Within AM05, CrB-type niobium monoboride [Cmcm, #63] is found to have a density of states within about 0.2 eV of the Fermi level of 0.235 states/eV per atom and a mean Fermi velocity of 6.048 10⁵ m/s.
CuHf2Sb3 [P-4m2] was studied in SOGGA (remark: doubtful: the k-mesh, or the interpolation on it, may be too coarse), where its density of states within about 0.2 eV of the Fermi level equals 0.572 states/eV per atom.
cubic Rh$_{2}$CuAl [Fm-3m, #225] was studied in r²SCAN, where its density of states within about 0.2 eV of the Fermi level equals 0.903 states/eV per atom and its mean Fermi velocity equals 3.824 10⁵ m/s.
Within LDA, monoclinic IrCu$_{4}$Al$_{5}$ [C2/m, #12] is found to have a density of states within about 0.2 eV of the Fermi level of 0.277 states/eV per atom.